DFT results

Compound, Symmetry, Method, Remark, Result
Co2Ni2PtRh3, Cm, r²SCAN, -, unit-cell volume 203.8 Å³; number of formula units Z 2
Y2Mn2CoRuGe4, C222, r²SCAN, -, cell volume (Z = 2) 340.5 Å³
BeBr6Li4, Cc, r2SCAN+rVV10, -, volume of the unit cell (44 atoms) 1059 Å³; volume per atom 24.07 Å³
Ti4Al3Si5, Amm2, r²SCAN, -, unit cell volume (24 atoms) 352.8 Å³; volume per atom 14.70 Å³
CoFe2Ni3, P1, EAM (force field), -, cell volume V (6 atoms) 66.97 Å³
AlCoNi2, R3m, EAM (force field), doubtful: it relaxed to a cell whose proportions differ from the given one's by over 8%, unit-cell volume (hexagonal axes) 145.1 Å³; number of formula units Z 3
SrAl2ZrO6, R32, rigid-ion Morse (force field), -, "cell volume V (hexagonal axes, Z = 3) 311.9 Å³"
fcc Hf, -, PET-OMat-S (machine-learned potential), -, unit cell volume (4 atoms) 89.59 Å³; volume per atom 22.40 Å³
Cu2Hg2O5, P1, r2SCAN+rVV10, -, unit cell volume 655.6 Å³; number of formula units Z 6
CoInNi, P3m1, SevenNet-0 (machine-learned potential), -, unit cell volume 83.83 Å³; number of atoms in the cell 6; volume per atom 13.97 Å³
NaPZn, F-43m, PBE, -, unit cell volume (Z = 4) 231.5 Å³
F2I2PdRb2, Pmm2, optB88-vdW, -, cell volume (Z = 1) 215.2 Å³
HfK2S3, P63/mcm, r2SCAN+rVV10, -, unit cell volume 305.6 Å³; number of atoms in the cell 12
NiV5, Cmmm, LDA, -, unit cell volume 144.9 Å³; number of formula units Z 2
Lu4Na4S3Se5, Cm, HSE06, -, cell volume 761.1 Å³; number of formula units Z 2
PtAg2Cu3, P2/m, r2SCAN+rVV10, -, unit cell volume (6 atoms) 82.89 Å³
Au2MnIn, P2/m, r²SCAN, -, unit cell volume 73.08 Å³; number of formula units Z 1
BiCu3InNi, P3m1, r²SCAN, -, cell volume 100.5 Å³; number of formula units Z 1; volume per atom 16.75 Å³
BrF3I4, Imm2, PBEsol+D3, -, volume of the conventional unit cell 417.3 Å³; number of atoms in the cell 16
LiMn5Sn2, P4/mmm, r²SCAN, -, unit cell volume 135.4 Å³; number of formula units Z 1
Al2As3Ga2Sb, Pm, LDA, -, unit-cell volume 189.4 Å³; number of formula units Z 1; volume per atom 23.67 Å³
Cd2Mg2SSe3, P3m1, r2SCAN+D3(BJ), -, cell volume (8 atoms) 209.9 Å³; volume per atom 26.24 Å³
CoNiSe2, R-3m, AM05, -, unit-cell volume (hexagonal axes) 204.4 Å³; number of formula units Z 3; volume per atom 17.03 Å³
413 MAX phase AlN3Ti4, -, r²SCAN, -, unit cell volume (16 atoms) 180.7 Å³